First-principles data

Q: What does HSEsol give for Nd2Zr3O9 [P-1, triclinic] (remark: 4f moments left out)?
A: The total magnetic moment per formula unit is 0.00 Bohr magnetons.

Task: estimate the r²SCAN+rVV10 result for Ta2Se5 [C2/m, monoclinic].
Answer: total magnetic moment per formula unit 0.00 Bohr magnetons